Calculated properties

Task: estimate the r2SCAN meta-GGA result for CoIrP in F-43m.
Answer: optical reflectivity R at 450 nm 42 %, optical reflectivity R at 550 nm 56 %, optical reflectivity R at 633 nm 56 % and optical reflectivity R at 650 nm 55 %

Q: What does r2SCAN meta-GGA give for YRuGe2 in Immm?
A: The optical reflectivity R at 450 nm is 42 %, the optical reflectivity R at 550 nm is 42 %, the optical reflectivity R at 633 nm is 46 % and the optical reflectivity R at 650 nm is 47 %.

Q: What does r2SCAN+rVV10 give for La6Sb3AsP2 in C2/m?
A: The optical reflectivity R at 450 nm is 37 %, the optical reflectivity R at 550 nm is 31 %, the optical reflectivity R at 633 nm is 33 % and the optical reflectivity R at 650 nm is 33 %.

Task: estimate the r2SCAN meta-GGA result for In3Al in R-3m.
Answer: optical reflectivity R at 450 nm 93 %, optical reflectivity R at 550 nm 92 %, optical reflectivity R at 633 nm 92 % and optical reflectivity R at 650 nm 92 %

Task: estimate the r2SCAN meta-GGA result for ZrNiRhPd in Pmmm.
Answer: optical reflectivity R at 450 nm 65 %, optical reflectivity R at 550 nm 61 %, optical reflectivity R at 633 nm 57 % and optical reflectivity R at 650 nm 56 %

Q: What does r2SCAN meta-GGA give for LaIr2B2C in I4/mmm?
A: The optical reflectivity R at 450 nm is 48 %, the optical reflectivity R at 550 nm is 45 %, the optical reflectivity R at 633 nm is 46 % and the optical reflectivity R at 650 nm is 47 %.

Task: estimate the r2SCAN meta-GGA result for LaIrAl4Si2 in P4/mmm.
Answer: optical reflectivity R at 450 nm 49 %, optical reflectivity R at 550 nm 53 %, optical reflectivity R at 633 nm 54 % and optical reflectivity R at 650 nm 54 %

Task: estimate the r2SCAN meta-GGA result for Cu7Al3 in C2/m.
Answer: optical reflectivity R at 450 nm 56 %, optical reflectivity R at 550 nm 54 %, optical reflectivity R at 633 nm 53 % and optical reflectivity R at 650 nm 56 %

Task: estimate the r2SCAN meta-GGA result for Ca2YSnN in P4/mmm.
Answer: optical reflectivity R at 450 nm 37 %, optical reflectivity R at 550 nm 37 %, optical reflectivity R at 633 nm 36 % and optical reflectivity R at 650 nm 36 %

Task: estimate the r2SCAN meta-GGA result for Ba3ZrIr2O9 in P63/mmc.
Answer: optical reflectivity R at 450 nm 14 %, optical reflectivity R at 550 nm 28 %, optical reflectivity R at 633 nm 23 % and optical reflectivity R at 650 nm 22 %

Q: What does r2SCAN meta-GGA give for alpha-Sr2GeN2?
A: The optical reflectivity R at 450 nm is 25 %, the optical reflectivity R at 550 nm is 21 %, the optical reflectivity R at 633 nm is 20 % and the optical reflectivity R at 650 nm is 20 %.

Task: estimate the r2SCAN meta-GGA result for Ba2Pd3Ga5 in Ibam.
Answer: optical reflectivity R at 450 nm 44 %, optical reflectivity R at 550 nm 59 %, optical reflectivity R at 633 nm 64 % and optical reflectivity R at 650 nm 64 %